First-principles data

zinc-blende ZnTe, Br_i migration, singly positive / RPA+ on HSE06's orbitals (remark: The final single points moved r2SCAN's barrier by -0.15 eV, so it depends on the k-points, or on which electronic state a run finds; this method missed its lab check) / ΔE_m for three-dimensional migration: 0.53 eV
tetragonal Ba4Zr3TiO12 (space group I4mm), V_O migration, ion charge: -2, path: the easiest / HSE06 on a learned potential's paths / activation barrier for hopping: 1.26 eV
wurtzite zinc(II) oxide, Sb_i migration, triply positive / DFT (r2SCAN) (remark: In r2SCAN a form with the displaced host atom further from the guest, or the host further rearranged, lies up to 0.3 eV below the lowest compact form) / migration energy in the (0 0 1) plane: 0.95 eV / upper limit of the migration energy for three-dimensional diffusion: 1.10 eV
polar orthorhombic hafnium dioxide, H_i migration, singly negative / hybrid DFT (HSE06) / E_m along [1 0 0]: 0.82 eV
InP, N migration by the interstitial mechanism, zinc-blende, charge +1, unpaired electrons: 2 / DFT (r2SCAN) (remark: If the spin changes on the way, to 0 unpaired electrons, the barrier in r2SCAN could be as low as 1.08 eV; If the spin changes on the way, to 0 unpaired electrons, the barrier in HSE06 could be as low as 1.18 eV) / ΔE_m for three-dimensional migration: 1.56 eV
tetragonal potassium chloroplatinite (space group P4/mmm), V_K migration, ion charge: 1, path: the easiest / r2SCAN+rVV10 on a learned potential's paths / activation barrier for hopping: 0.58 eV
LaAlO3, F migration by the interstitial mechanism, rhombohedral, charge +1 / CCSD(T) embedded in RPA+ (remark: r2SCAN's barrier changed by +0.34 eV from the smaller supercell to the larger, so it may not be converged in the cell's size; At the highest saddle the closed shell isn't the lowest electronic state; r2SCAN's value in the smaller cell, where this and the later corrections are taken, differs from the larger cell's by 0.42 eV; In earlier runs, with structures that HSE06 relaxed itself, its barrier was 2.61 eV, so r2SCAN's may not suit this or the later methods; The program warned of gap_may_close; A doubles amplitude reaches 0.17, so one determinant may be a poor start; this method missed its lab check) / diffusion barrier in the (0 0 1) plane: 2.88 eV
rhombohedral lithium metatantalate, Br_i migration, singly negative / DFT (r2SCAN) (remark: In r2SCAN another form that isn't compact lies up to 0.5 eV below the one that the barrier counts from; The lowest form's or the saddle's largest moves, in the smaller cell and then in HSE06, add up to over 0.8 Å, so HSE06's value is less sure) / ΔE_m for 3D migration: 1.25 eV
monoclinic tantalum(V) oxide (space group C2/m), V_O migration, ion charge: -2, path: the easiest / HSE06 on a learned potential's paths / activation barrier for hopping: 1.23 eV
β-NaFeO2-type zinc germanium dinitride, Zn_i migration, ion charge: 2, path: the easiest / r2SCAN on a learned potential's paths / activation barrier for hopping: 0.16 eV
zinc-blende gallium(III) phosphide, Zn_i migration, doubly positive / hybrid DFT (HSE06) / ΔE_m for three-dimensional migration: 0.66 eV
cubic Zn4SeS3 (space group P-43m), S_i migration, path: the easiest / HSE06 on a learned potential's paths / activation barrier for hopping: 0.62 eV
zinc-blende boron monoarsenide, Mn_i migration, net charge 0, unpaired electrons: 3 / DFT (r2SCAN) / ΔE_m for 3D migration: 1.84 eV
ordered ferroelectric hafnium zirconate, Ag_i migration, doubly positive, unpaired electrons: 1 / RPA+ on HSE06's orbitals (remark: r2SCAN's value in the smaller cell, where this and the later corrections are taken, differs from the larger cell's by 0.26 eV; this method missed its lab check) / E_m along [1 0 0]: 1.63 eV
corundum aluminium oxide, vacancy-assisted diffusion of substitutional Hf on Al sites, doubly negative / hybrid DFT (HSE06) (remark: this method missed its lab check) / diffusion barrier in the (0 0 1) plane: 2.50 eV
LiCl, Li migration by the vacancy mechanism, rock-salt, charge -1 / RPA+ on r2SCAN's orbitals / migration energy for a nearest-neighbour jump of 3.61 Å: 0.43 eV
SiC (space group P63mc), O migration by the vacancy mechanism, 4H, on C's site, paired with a vacancy of C, charge 0 / hybrid DFT (HSE06) / migration energy in the (0 0 1) plane: 3.27 eV / highest transition-state energy among solute hops: 2.79 eV
β-gallia, S_i migration, net charge 0 / RPA+ on r2SCAN's orbitals (remark: this method missed its lab check) / E_m along [0 1 0]: 0.36 eV
orthorhombic Ca2Ga2O5 (space group Ima2), V_Ca migration, ion charge: 2, path: the easiest / r2SCAN on a learned potential's paths / activation barrier for hopping: 1.77 eV
rutile titania, Ru_i migration, doubly positive / DFT (r2SCAN) (remark: The test that the top is a first-order saddle didn't settle) / E_m along [0 0 1]: 3.00 eV / upper limit of the migration energy for three-dimensional diffusion: 3.19 eV
zircon-type ZrSiO4, Cl_i migration, singly positive / hybrid DFT (HSE06) / E_m along [0 0 1]: 0.22 eV
SrO, Sr migration by the vacancy mechanism, rock-salt, charge -2 / RPA+ on HSE06's orbitals (remark: not checked against measurements) / migration energy for a nearest-neighbour jump of 3.65 Å: 1.93 eV
bcc niobium metal, V_Nb migration, path: the easiest / r2SCAN on a learned potential's paths / activation barrier for hopping: 0.47 eV
garnet Y3Al5O12, Fe_i migration, triply positive, unpaired electrons: 5 / hybrid DFT (HSE06) (remark: this method missed its lab check) / ΔE_m for three-dimensional migration: 0.90 eV